| Compound | Space group | Functional | Lowest optical phonon frequency at Γ (imaginary shown as negative) [cm^-1] |
|---|---|---|---|
| PtTa2W | #123 | PBEsol | 47.07 |